TaTiVN3 (P-6) / DFT (r2SCAN) / ΔE_f: -1.34 eV atom⁻¹
CaGa2S2Te2 (C2) / DFT (LDA) / harmonic mean of the directional hole effective masses: 0.374 m₀ / G_VRH: 14.83 GPa / polycrystalline Young's modulus (Hill): 39.00 GPa / VRH Poisson's ratio: 0.315 / longitudinal sound speed in the polycrystalline material: 3.550 km s⁻¹